DFT results

ZnRh2Hf [P4/mmm] by r²SCAN → nearest neighbours (Hf–Rh) 2.70 Å, nearest neighbours (Rh–Zn) 2.70 Å
BiCaO3 [R3] by r²SCAN → nearest neighbours (Bi–O) 2.11 Å, nearest neighbours (Ca–O) 2.27 Å
Hf3CoSi3 [C2/m] by r²SCAN → nearest neighbours (Co–Si) 2.23 Å, nearest neighbours (Si–Si) 2.39 Å, nearest neighbours (Hf–Si) 2.66 Å
ZnTi4C2S [P-6m2] by r²SCAN → nearest neighbours (Ti–C) 2.11 Å, nearest neighbours (Ti–S) 2.48 Å, nearest neighbours (Ti–Zn) 2.87 Å
AgNa2As [Cmcm] by r²SCAN → nearest neighbours (Ag–As) 2.54 Å, nearest neighbours (Na–As) 3.03 Å
C11H13N3O8 [P-1] by r2SCAN+rVV10 → nearest neighbours (H–O) 0.97 Å, nearest neighbours (H–N) 1.01 Å, nearest neighbours (C–H) 1.08 Å, nearest neighbours (C–O) 1.21 Å, nearest neighbours (C–N) 1.33 Å
ReMnPb2O6 [C2/m] by r2SCAN+U → nearest neighbours (Re–O) 1.90 Å, nearest neighbours (Mn–O) 2.15 Å, nearest neighbours (Pb–O) 2.57 Å
MgPd2Ag [P4/mmm] by r²SCAN → nearest neighbours (Mg–Pd) 2.77 Å, nearest neighbours (Pd–Ag) 2.77 Å
Pr10C4Br15 [P-1] by r2SCAN+rVV10 → nearest neighbours (C–C) 1.39 Å, nearest neighbours (Pr–C) 2.32 Å, nearest neighbours (Pr–Br) 2.92 Å
orthorhombic TiSm2O5 by r²SCAN → nearest neighbours (Ti–O) 1.77 Å, nearest neighbours (Sm–O) 2.33 Å
CuCs2Br7 [I4/mmm] by r2SCAN+rVV10 → nearest neighbours (Cu–Br) 2.34 Å, nearest neighbours (Br–Br) 2.54 Å, nearest neighbours (Cs–Br) 3.92 Å
Au7Pt5Sr [Imm2] by r²SCAN → nearest neighbours (Pt–Pt) 2.69 Å, nearest neighbours (Pt–Au) 2.72 Å, nearest neighbours (Sr–Au) 3.11 Å
BiLaCaBaO6 [P42/nnm] by r²SCAN → nearest neighbours (Bi–O) 2.10 Å, nearest neighbours (Ca–O) 2.28 Å, nearest neighbours (La–O) 2.39 Å, nearest neighbours (Ba–O) 2.75 Å
Ag3Ga8Al2 [C2/m] by r²SCAN → nearest neighbours (Ga–Ga) 2.55 Å, nearest neighbours (Ga–Al) 2.57 Å, nearest neighbours (Ag–Ga) 2.69 Å
VCrKBr6 [P-31c] by r2SCAN+U+rVV10 → nearest neighbours (Cr–Br) 2.53 Å, nearest neighbours (V–Br) 2.63 Å, nearest neighbours (K–Br) 3.21 Å
InTl2SbBr6 [R3] by r2SCAN+rVV10 → nearest neighbours (Sb–Br) 2.70 Å, nearest neighbours (In–Br) 3.08 Å, nearest neighbours (Tl–Br) 3.33 Å